Calculated properties

Li3Ga3N4 (11-23) surface (space group R3m)
functional: DFT (r2SCAN)
E_surf: 1.47 J m-2

Co(10-10)/single-layer GaS junction
functional: r2SCAN+rVV10 with HSE06 band edges
remark: this method failed a lab check: a barrier's change between two contacts, against spectra
electron injection barrier: 0.663 eV
hole injection barrier: 2.612 eV

Ta4Cr5B8 (space group I4/m), non-spin-polarized
functional: DFT (r2SCAN)
calculated energy gap: 0.00 eV

I41/amd TiO2(101) on Fd-3m Si(111), fit 2
functional: r2SCAN+rVV10
shortest nearest-neighbour distance across the interface: 1.69 Å